Simulation summary

Compound; Space group; Theory; Result
AmSiBO5; P3_1; r2SCAN; hole mass (along c) 22 m_e
Os2CuF12; P-1; r2SCAN+rVV10; "hole mass (at 9° from [011]) 11 m_e; hole mass (at 15° from [110]) 14 m_e; hole mass (at 21° from [1−11]) 25 m_e"
ZnMnSiO4; Cmcm; r2SCAN+U; "hole mass (along a) 0.87 m_e; hole mass (along c) 2.9 m_e; hole mass (along b) 39 m_e"
MgMnSe2O8; I-4m2; r2SCAN+U; "hole mass (in the ab plane) 6.6 m_e; hole mass (along c) 7.4 m_e"
C4H12CuN10O8; P2_1/c; r2SCAN+rVV10; "hole mass (along b) 7.0 m_e; hole mass (at 24° from the normal to the bc plane) 20 m_e"
HgCuNa2Cl6; P1; r2SCAN+rVV10; "hole mass (at 21° from b) 5.2 m_e; hole mass (at 17° from the normal to the bc plane) 13 m_e; hole mass (at 21° from [01−1]) 16 m_e"
RbMgCl3·6H2O; C2/c; r2SCAN; "hole mass (at 11° from the normal to the bc plane) 10 m_e; hole mass (along b) 11 m_e; hole mass (at 11° from c) 12 m_e"
LiRhGeO4; Imma; r2SCAN; "hole mass (along b) 9.1 m_e; hole mass (along a) 9.6 m_e"
Fe3NiLi3O8; R-3m; r2SCAN+U; hole mass (in the ab plane) 2.0 m_e
CaAg2C2O6; P-3; r2SCAN+rVV10; hole mass (in the ab plane) 2.1 m_e
Rb3Li2AuF9; P-3m1; r2SCAN; hole mass (along c) 41 m_e
Au2Cu2Se7; P-1; r2SCAN+rVV10; "hole mass (at 10° from [101]) 0.47 m_e; hole mass (at 19° from [110]) 1.1 m_e; hole mass (at 18° from [1−1−1]) 2.6 m_e"
PuHgPbBr6; P312; r2SCAN+rVV10; "hole mass (in the ab plane) 3.8 m_e; hole mass (along c) 3.9 m_e"
MnZnSiO5; P-1; r2SCAN+U; "hole mass (at 9° from [111]) 2.6 m_e; hole mass (at 22° from a) 5.3 m_e; hole mass (at 13° from [1−11]) 8.3 m_e"
Na2AgPSe4; I-4; r2SCAN+rVV10; "hole mass (in the ab plane) 0.88 m_e; hole mass (along c) 2.3 m_e"
AcSeI; P4/nmm; r2SCAN+rVV10; "hole mass (in the ab plane) 1.2 m_e; hole mass (along c) 0.56 m_e"
Y3O2(SeO3)2Cl; Pnma; r2SCAN; "hole mass (along b) 1.9 m_e; hole mass (along a) 8.2 m_e; hole mass (along c) 13 m_e"
Cd2CaCs3Br9; P-3m1; r2SCAN+rVV10; "hole mass (in the ab plane) 1.9 m_e; hole mass (along c) 2.0 m_e"
CuNa5O2S; P4/mmm; r2SCAN; "hole mass (in the ab plane) 11 m_e; hole mass (along c) 4.6 m_e"
PuAgKTe3; Cmcm; r2SCAN+rVV10; "hole mass (along c) 1.1 m_e; hole mass (along a) 1.5 m_e; hole mass (along b) 48 m_e"
Rb2SnP2O8; P-3; r2SCAN; hole mass (in the ab plane) 10 m_e
In2MnSe2S2; C2; r2SCAN+rVV10; "hole mass (along b) 1.2 m_e; hole mass (at 9° from c) 1.6 m_e; hole mass (at 9° from the normal to the bc plane) 3.7 m_e"
Ag4SBr2; P2_1/m; r2SCAN+rVV10; "hole mass (along b) 0.81 m_e; hole mass (at 11° from a) 1.8 m_e; hole mass (at 11° from the normal to the ab plane) 6.7 m_e"
NbCaO2N; P2_1/c; r2SCAN; "hole mass (along b) 0.39 m_e; hole mass (along a) 0.47 m_e; hole mass (normal to the ab plane) 11 m_e"
Ca2AsH; P4/nmm; r2SCAN; "hole mass (in the ab plane) 1.4 m_e; hole mass (along c) 0.26 m_e"
SrSeO3; P2_1/c; r2SCAN; "hole mass (at 2° from a) 2.3 m_e; hole mass (at 2° from the normal to the ab plane) 18 m_e; hole mass (along b) 39 m_e"
Rb2HfS4; Pbca; r2SCAN+rVV10; "hole mass (along a) 0.40 m_e; hole mass (along c) 28 m_e"
Bi4Ba8OF2; I4/mmm; r2SCAN+rVV10; "hole mass (in the ab plane) 0.25 m_e; hole mass (along c) 5.6 m_e"
C15H11NO4S; P-1; r2SCAN+rVV10; "hole mass (at 8° from [1−1−1]) 4.8 m_e; hole mass (at 17° from the normal to the bc plane) 12 m_e"
HgCuRb2Cl6; I4/mmm; r2SCAN+rVV10; "hole mass (in the ab plane) 1.3 m_e; hole mass (along c) 1.7 m_e"
HoPbCsBr6; P312; r2SCAN+rVV10; "hole mass (in the ab plane) 4.4 m_e; hole mass (along c) 10 m_e"
K2NpO6; C2/m; r2SCAN; "hole mass (along c) 1.4 m_e; hole mass (along b) 24 m_e"